DFT results

At the DFT (PBEsol) level, Nb3AsP2 (Fdd2) shows a volume of the unit cell of 771.6 Å³ and a number of atoms in the cell of 48.